Calculations on orthorhombic TmPdAs (space group Pnma) with r²SCAN yield an energy above the hull (EAH) of 8 meV per atom, a DOS at the Fermi level of 0.015 per eV per atom, an unrenormalised electronic heat capacity coefficient of 0.09 mJ/(mol K²) and a theoretical density of 10.46 g cm⁻³.
With r²SCAN, we obtain for Zr3Ti2Ga3 (space group P63/mcm) an energy above the hull (EAH) of 0.0 meV per atom, a cohesive energy E$_c$ of 4.96 eV atom⁻¹, a DOS at the Fermi level of 0.62 per eV per atom, an unrenormalised electronic heat capacity coefficient of 11.76 mJ/(mol K²) and a theoretical density of 6.43 g cm⁻³.
With r²SCAN, we obtain for monoclinic Ag$_3$IF$_3$ (space group C2/m) an energy above the hull (EAH) of 39 meV per atom, a cohesive energy E$_c$ of 2.79 eV atom⁻¹, a DOS at the Fermi level of 0.70 per eV per atom, an unrenormalised electronic heat capacity coefficient of 11.48 mJ/(mol K²), a theoretical density of 6.32 g cm⁻³ and a heat of formation with spin-orbit effects included of -0.999 eV atom⁻¹.
With r²SCAN, we obtain for rhombohedral MoFe (space group R$\bar{3}$m) an energy above the hull (EAH) of 144 meV per atom, a cohesive energy E$_c$ of 5.00 eV atom⁻¹, a DOS at the Fermi level of 0.93 per eV per atom, an unrenormalised electronic heat capacity coefficient of 4.40 mJ/(mol K²) and a theoretical density of 9.35 g cm⁻³. In experiments on MoFe (P42/mnm), the density is 9 g/cm³.
Calculations on YIrIn4 (space group Pmma) with r²SCAN yield an energy above the hull (EAH) of 72 meV per atom, a cohesive energy E$_c$ of 3.93 eV atom⁻¹, a DOS at the Fermi level of 0.31 per eV per atom, an unrenormalised electronic heat capacity coefficient of 4.38 mJ/(mol K²), a theoretical density of 9.06 g cm⁻³ and a heat of formation with spin-orbit effects included of -0.449 eV atom⁻¹.
With r²SCAN, we obtain for monoclinic Pt$_2$CuAu$_8$ (space group C2/m) an energy above the hull (EAH) of 48 meV per atom, a cohesive energy E$_c$ of 3.87 eV atom⁻¹, a DOS at the Fermi level of 0.32 per eV per atom, an unrenormalised electronic heat capacity coefficient of 8.1 mJ/(mol K²), a theoretical density of 18.5 g cm⁻³ and a heat of formation with spin-orbit effects included of 0.000 eV atom⁻¹.
Calculations on orthorhombic AuGaSn (space group Cmc2$_1$) with r²SCAN yield an energy above the hull (EAH) of 71 meV per atom, a cohesive energy E$_c$ of 3.27 eV atom⁻¹, a DOS at the Fermi level of 0.29 per eV per atom, an unrenormalised electronic heat capacity coefficient of 2.07 mJ/(mol K²), a theoretical density of 10.04 g cm⁻³ and a heat of formation with spin-orbit effects included of -0.108 eV atom⁻¹.
Calculations on tetragonal NiPdPt$_2$ (space group P4/mmm) with r²SCAN yield an energy above the hull (EAH) of 63 meV per atom, a cohesive energy E$_c$ of 5.09 eV atom⁻¹, a DOS at the Fermi level of 1.38 per eV per atom, an unrenormalised electronic heat capacity coefficient of 13.04 mJ/(mol K²), a theoretical density of 16.27 g cm⁻³ and a heat of formation with spin-orbit effects included of -0.054 eV atom⁻¹.
Calculations on orthorhombic SrCa$_{10}$Mg$_2$ (space group Fmmm) with r²SCAN yield an energy above the hull (EAH) of 75 meV per atom, a cohesive energy E$_c$ of 1.96 eV atom⁻¹, a DOS at the Fermi level of 1.12 per eV per atom, an unrenormalised electronic heat capacity coefficient of 34.2 mJ/(mol K²) and a theoretical density of 1.64 g cm⁻³.
With r²SCAN, we obtain for tetragonal TaFe$_2$Pd (space group P4/mmm) an energy above the hull (EAH) of 176 meV per atom, a cohesive energy E$_c$ of 5.37 eV atom⁻¹, a DOS at the Fermi level of 0.46 per eV per atom, an unrenormalised electronic heat capacity coefficient of 4.28 mJ/(mol K²), a theoretical density of 12.13 g cm⁻³ and a heat of formation with spin-orbit effects included of -0.031 eV atom⁻¹.
Calculations on tetragonal KTl$_2$Cu$_2$Br$_7$ (space group I4/mmm) with r²SCAN+rVV10 yield an energy above the hull (EAH) of 20 meV per atom, a cohesive energy E$_c$ of 2.86 eV atom⁻¹, a DOS at the Fermi level of 0.21 per eV per atom, an unrenormalised electronic heat capacity coefficient of 6.1 mJ/(mol K²), a theoretical density of 5.64 g cm⁻³ and a heat of formation with spin-orbit effects included of -0.809 eV atom⁻¹.
With r²SCAN, we obtain for cubic Cu$_6$ZnO$_8$ (space group Fm$\bar{3}$m) an energy above the hull (EAH) of 46 meV per atom, a cohesive energy E$_c$ of 3.97 eV atom⁻¹, a DOS at the Fermi level of 0.20 per eV per atom, an unrenormalised electronic heat capacity coefficient of 7.0 mJ/(mol K²) and a theoretical density of 5.22 g cm⁻³.
With r²SCAN+U, we obtain for hexagonal RbCr$_3$F$_9$ (space group P6/mmm) an energy above the hull (EAH) of 3 meV per atom, a DOS at the Fermi level of 0.10 per eV per atom, an unrenormalised electronic heat capacity coefficient of 3.1 mJ/(mol K²) and a theoretical density of 3.67 g cm⁻³.
With r²SCAN, we obtain for orthorhombic Ba$_2$Pt$_2$Ag (space group Immm) an energy above the hull (EAH) of 28 meV per atom, a cohesive energy E$_c$ of 4.35 eV atom⁻¹, a DOS at the Fermi level of 0.32 per eV per atom, an unrenormalised electronic heat capacity coefficient of 3.80 mJ/(mol K²), a theoretical density of 9.74 g cm⁻³ and a heat of formation with spin-orbit effects included of -0.655 eV atom⁻¹.
With r²SCAN+rVV10, we obtain for Pd2SbTe2 (space group P63/mmc) an energy above the hull (EAH) of 0.0 meV per atom, a cohesive energy E$_c$ of 3.73 eV atom⁻¹, a DOS at the Fermi level of 0.42 per eV per atom, an unrenormalised electronic heat capacity coefficient of 5.00 mJ/(mol K²), a theoretical density of 8.56 g cm⁻³ and a heat of formation with spin-orbit effects included of -0.386 eV atom⁻¹.
With r²SCAN, we obtain for rhombohedral Ni$_3$Co$_3$S$_8$ (space group R$\bar{3}$m) an energy above the hull (EAH) of 0.0 meV per atom, a cohesive energy E$_c$ of 4.23 eV atom⁻¹, a DOS at the Fermi level of 0.48 per eV per atom, an unrenormalised electronic heat capacity coefficient of 15.8 mJ/(mol K²) and a theoretical density of 5.00 g cm⁻³.
With r²SCAN, we obtain for tetragonal Ca$_2$Rh$_3$PdGa$_4$ (space group P$\bar{4}$m2) an energy above the hull (EAH) of 7 meV per atom, a cohesive energy E$_c$ of 4.36 eV atom⁻¹, a DOS at the Fermi level of 0.38 per eV per atom, an unrenormalised electronic heat capacity coefficient of 8.9 mJ/(mol K²) and a theoretical density of 7.09 g cm⁻³.
With r²SCAN, we obtain for monoclinic MnPd$_4$Bi (space group C2/m) an energy above the hull (EAH) of 71 meV per atom, a cohesive energy E$_c$ of 3.94 eV atom⁻¹, a DOS at the Fermi level of 0.49 per eV per atom, an unrenormalised electronic heat capacity coefficient of 6.84 mJ/(mol K²), a theoretical density of 11.52 g cm⁻³ and a heat of formation with spin-orbit effects included of -0.252 eV atom⁻¹.
With r²SCAN, we obtain for tetragonal La$_8$Rh$_5$Au (space group I$\bar{4}$) an energy above the hull (EAH) of 0.0 meV per atom, a cohesive energy E$_c$ of 5.19 eV atom⁻¹, a DOS at the Fermi level of 0.25 per eV per atom, an unrenormalised electronic heat capacity coefficient of 8.3 mJ/(mol K²), a theoretical density of 8.13 g cm⁻³ and a heat of formation with spin-orbit effects included of -0.753 eV atom⁻¹.
Calculations on tetragonal ZrTiGa$_6$ (space group P4/mmm) with r²SCAN yield an energy above the hull (EAH) of 62 meV per atom, a cohesive energy E$_c$ of 3.82 eV atom⁻¹, a DOS at the Fermi level of 0.47 per eV per atom, an unrenormalised electronic heat capacity coefficient of 8.88 mJ/(mol K²) and a theoretical density of 7.10 g cm⁻³.
Calculations on tetragonal Cr$_3$Ru (space group P4/mmm) with r²SCAN yield an energy above the hull (EAH) of 122 meV per atom, a cohesive energy E$_c$ of 4.07 eV atom⁻¹, a DOS at the Fermi level of 0.89 per eV per atom, an unrenormalised electronic heat capacity coefficient of 8.36 mJ/(mol K²) and a theoretical density of 8.23 g cm⁻³.
With r²SCAN, we obtain for monoclinic Na$_4$Pd$_3$PaO$_8$ (space group C2/m) an energy above the hull (EAH) of 85 meV per atom, a cohesive energy E$_c$ of 4.58 eV atom⁻¹, a DOS at the Fermi level of 0.06 per eV per atom, an unrenormalised electronic heat capacity coefficient of 2.4 mJ/(mol K²), a theoretical density of 6.07 g cm⁻³ and a heat of formation with spin-orbit effects included of -1.736 eV atom⁻¹.
With r²SCAN, we obtain for Mg7Al (space group P-6m2) an energy above the hull (EAH) of 21 meV per atom, a cohesive energy E$_c$ of 1.93 eV atom⁻¹, a DOS at the Fermi level of 0.37 per eV per atom, an unrenormalised electronic heat capacity coefficient of 7.04 mJ/(mol K²) and a theoretical density of 1.90 g cm⁻³.
With r²SCAN+U, we obtain for monoclinic Eu$_2$YbWO$_6$ (space group C2/m) an energy above the hull (EAH) of 3 meV per atom, a DOS at the Fermi level of 1.05 per eV per atom, an unrenormalised electronic heat capacity coefficient of 24.6 mJ/(mol K²), a theoretical density of 9.18 g cm⁻³ and a Fermi-level density of states g(E$_F$) in the presence of SOC of 1.41 per eV per atom.